First-principles data

C₁₃H₇F₄N in P2₁, monoclinic / r²SCAN+SOC / magnitude of the valence-band spin splitting: 0.00 meV / conduction-band spin splitting Δ_c: 0.00 meV
PaIO₆ in R3̄, rhombohedral / r²SCAN+SOC / magnitude of the valence-band spin splitting: 0.00 meV / spin-splitting coefficient α_VB: 0.00 eV Å / conduction-band spin splitting Δ_c: 0.00 meV / spin-splitting strength α in the conduction band: 0.00 eV Å
Ca₂CsCl₅ in Immm, orthorhombic / r²SCAN+SOC / magnitude of the valence-band spin splitting: 0.00 meV / spin-splitting coefficient α_VB: 0.00 eV Å / conduction-band spin splitting Δ_c: 0.00 meV / spin-splitting strength α in the conduction band: 0.00 eV Å
PtSrF₆ in P3̄1c, trigonal / r²SCAN+SOC / magnitude of the valence-band spin splitting: 0.00 meV / spin-splitting coefficient α_VB: 0.00 eV Å / conduction-band spin splitting Δ_c: 0.00 meV / spin-splitting strength α in the conduction band: 0.00 eV Å
Al₂CaAs₂O₇ in R32, rhombohedral / r²SCAN+SOC / magnitude of the valence-band spin splitting: 0.00 meV / conduction-band spin splitting Δ_c: 6 meV
titanium tetrabromide (TiBr₄) in P2₁/c, monoclinic / r²SCAN+SOC / magnitude of the valence-band spin splitting: 0.00 meV / spin-splitting coefficient α_VB: 0.00 eV Å / conduction-band spin splitting Δ_c: 0.00 meV / spin-splitting strength α in the conduction band: 0.00 eV Å
Na2LiTaS4 in P-42m / r²SCAN+SOC / magnitude of the valence-band spin splitting: 0.00 meV / conduction-band spin splitting Δ_c: 0.00 meV / spin-splitting strength α in the conduction band: 0.07 eV Å
GaAgLiBr₅ in C2/c, monoclinic / r²SCAN+SOC / magnitude of the valence-band spin splitting: 0.00 meV / spin-splitting coefficient α_VB: 0.00 eV Å / conduction-band spin splitting Δ_c: 0.00 meV / spin-splitting strength α in the conduction band: 0.00 eV Å
C₂H₅Cl in P2₁/c, monoclinic / r²SCAN+SOC / magnitude of the valence-band spin splitting: 0.00 meV / spin-splitting coefficient α_VB: 0.00 eV Å / conduction-band spin splitting Δ_c: 0.00 meV / spin-splitting strength α in the conduction band: 0.00 eV Å
YICl₂ in C2/m, monoclinic / r²SCAN+SOC / magnitude of the valence-band spin splitting: 0.00 meV / spin-splitting coefficient α_VB: 0.00 eV Å / conduction-band spin splitting Δ_c: 0.00 meV / spin-splitting strength α in the conduction band: 0.00 eV Å
AlVO4 in P63mc / r²SCAN+SOC / magnitude of the valence-band spin splitting: 0.00 meV / conduction-band spin splitting Δ_c: 0.00 meV
C₆H₁₀N₃O₆PZn in P1̄, triclinic / r²SCAN+SOC / magnitude of the valence-band spin splitting: 0.00 meV / spin-splitting coefficient α_VB: 0.00 eV Å / conduction-band spin splitting Δ_c: 0.00 meV / spin-splitting strength α in the conduction band: 0.00 eV Å
strontium sulfite (SrSO₃) in P2₁/m, monoclinic / r²SCAN+SOC / magnitude of the valence-band spin splitting: 0.00 meV / spin-splitting coefficient α_VB: 0.00 eV Å / conduction-band spin splitting Δ_c: 0.00 meV / spin-splitting strength α in the conduction band: 0.00 eV Å
AgK₄CsP₂ in P6₃/mmc, hexagonal / r²SCAN+SOC / magnitude of the valence-band spin splitting: 0.00 meV / spin-splitting coefficient α_VB: 0.00 eV Å / conduction-band spin splitting Δ_c: 0.00 meV / spin-splitting strength α in the conduction band: 0.00 eV Å
Ba₃As₂S₈ in P2₁/c, monoclinic / r²SCAN+SOC / magnitude of the valence-band spin splitting: 0.00 meV / spin-splitting coefficient α_VB: 0.00 eV Å / conduction-band spin splitting Δ_c: 0.00 meV / spin-splitting strength α in the conduction band: 0.00 eV Å
TaRbTeO₆ in P3̄1c, trigonal / r²SCAN+SOC / magnitude of the valence-band spin splitting: 0.00 meV / spin-splitting coefficient α_VB: 0.00 eV Å / conduction-band spin splitting Δ_c: 0.00 meV / spin-splitting strength α in the conduction band: 0.00 eV Å
ZrN₂I₄ in P1̄, triclinic / r²SCAN+SOC / magnitude of the valence-band spin splitting: 0.00 meV / spin-splitting coefficient α_VB: 0.00 eV Å / conduction-band spin splitting Δ_c: 0.00 meV / spin-splitting strength α in the conduction band: 0.00 eV Å
BaSnF4 in R-3m / r²SCAN+SOC / magnitude of the valence-band spin splitting: 0.00 meV / spin-splitting coefficient α_VB: 0.00 eV Å / conduction-band spin splitting Δ_c: 0.00 meV / spin-splitting strength α in the conduction band: 0.00 eV Å
CdHg₂Cs₃F₉ in P3̄m1, trigonal / r²SCAN+SOC / magnitude of the valence-band spin splitting: 0.00 meV / spin-splitting coefficient α_VB: 0.00 eV Å / conduction-band spin splitting Δ_c: 0.00 meV / spin-splitting strength α in the conduction band: 0.00 eV Å
SnHfSi₂O₇ in C2, monoclinic / r²SCAN+SOC / magnitude of the valence-band spin splitting: 0.00 meV / conduction-band spin splitting Δ_c: 2 meV / spin-splitting strength α in the conduction band: 0.08 eV Å
V₃Nb₂Cu₁₅S₂₀ in P4̄2m, tetragonal / r²SCAN+SOC / magnitude of the valence-band spin splitting: 0.00 meV / conduction-band spin splitting Δ_c: 0.00 meV
AlY₂Li₃S₆ in C2/m, monoclinic / r²SCAN+SOC / magnitude of the valence-band spin splitting: 0.00 meV / spin-splitting coefficient α_VB: 0.00 eV Å / conduction-band spin splitting Δ_c: 0.00 meV / spin-splitting strength α in the conduction band: 0.00 eV Å
B8 magnesium telluride / r²SCAN+SOC / magnitude of the valence-band spin splitting: 0.00 meV / spin-splitting coefficient α_VB: 0.00 eV Å / conduction-band spin splitting Δ_c: 0.00 meV / spin-splitting strength α in the conduction band: 0.00 eV Å
ReTeSCl4 in I-4 / r²SCAN+SOC / magnitude of the valence-band spin splitting: 15 meV / spin-splitting coefficient α_VB: 0.08 eV Å / conduction-band spin splitting Δ_c: 8 meV
N₈H₂₀P₄O₁₂ in P1̄, triclinic / r²SCAN+SOC / magnitude of the valence-band spin splitting: 0.00 meV / spin-splitting coefficient α_VB: 0.00 eV Å / conduction-band spin splitting Δ_c: 0.00 meV / spin-splitting strength α in the conduction band: 0.00 eV Å
CdBiS₂Cl in Pnma, orthorhombic / r²SCAN+SOC / magnitude of the valence-band spin splitting: 0.00 meV / spin-splitting coefficient α_VB: 0.00 eV Å / conduction-band spin splitting Δ_c: 0.00 meV / spin-splitting strength α in the conduction band: 0.00 eV Å
C₁₃H₁₁AgClN₃ in P1̄, triclinic / r²SCAN+SOC / magnitude of the valence-band spin splitting: 0.00 meV / spin-splitting coefficient α_VB: 0.00 eV Å / conduction-band spin splitting Δ_c: 0.00 meV / spin-splitting strength α in the conduction band: 0.00 eV Å
TlAlTiO4 in Imm2 / r²SCAN+SOC / magnitude of the valence-band spin splitting: 0.00 meV / conduction-band spin splitting Δ_c: 0.00 meV
Pb2HgO2I2 in C2/m / r²SCAN+SOC / magnitude of the valence-band spin splitting: 0.00 meV / spin-splitting coefficient α_VB: 0.00 eV Å / conduction-band spin splitting Δ_c: 0.00 meV / spin-splitting strength α in the conduction band: 0.00 eV Å
AuBaLiS₂ in P2/c, monoclinic / r²SCAN+SOC / magnitude of the valence-band spin splitting: 0.00 meV / spin-splitting coefficient α_VB: 0.00 eV Å / conduction-band spin splitting Δ_c: 0.00 meV / spin-splitting strength α in the conduction band: 0.00 eV Å
Li₂Rb₂SiO₄ in P1̄, triclinic / r²SCAN+SOC / magnitude of the valence-band spin splitting: 0.00 meV / spin-splitting coefficient α_VB: 0.00 eV Å / conduction-band spin splitting Δ_c: 0.00 meV / spin-splitting strength α in the conduction band: 0.00 eV Å
C16H15N5O in P-1 / r²SCAN+SOC / magnitude of the valence-band spin splitting: 0.00 meV / spin-splitting coefficient α_VB: 0.00 eV Å / conduction-band spin splitting Δ_c: 0.00 meV / spin-splitting strength α in the conduction band: 0.00 eV Å